DFT results

DFT (PBEsol) gives cubic F3InNi (Pm-3m, No. 221) a magnetic moment per formula unit of 0.00 μB.

r²SCAN+U predicts that cubic NiO6Sr2Te (Fm-3m, No. 225) has a magnetic moment per formula unit of 0.00 μB.

DFT (r2SCAN) predicts that monoclinic Ga2Mo3Nb2Ti (C2, No. 5) has a magnetic moment per formula unit of 0.00 μB.

WC predicts that tetragonal GaPbTi2Zr2 (I4mm, No. 107) (remark: another spin order may be lower) has a magnetic moment per formula unit of 1.47 μB.

r²SCAN+U gives rhombohedral NiO3Sc (R3, No. 146) a magnetic moment per formula unit of 1.0 μB.

DFT (LDA) predicts that tetragonal Au2CoSn (P4/mmm, No. 123) (remark: another spin order may be lower) has a magnetic moment per formula unit of 1.37 μB.

DFT (r2SCAN) gives ScRh6GeP3 (P-6) a magnetic moment per formula unit of 0.00 μB.

DFT (r2SCAN) predicts that cubic CrIn2O4 (Fd-3m, No. 227) (remark: not the ground state) has a magnetic moment per formula unit of 0.00 μB.

r²SCAN+U predicts that monoclinic CrNO5Ta2 (P21, No. 4) has a magnetic moment per formula unit of 0.00 μB.

DFT (r2SCAN) gives tetragonal BPt4Rh4 (I4/mmm, No. 139) a magnetic moment per formula unit of 5.14 μB.

DFT (PBE) gives cubic F6PdPtTl2 (Fm-3m, No. 225) a magnetic moment per formula unit of 0.01 μB.

DFT (r2SCAN) gives tenorite (copper monoxide) (remark: in its own antiferromagnetic order) a magnetic moment per formula unit of 0.00 μB.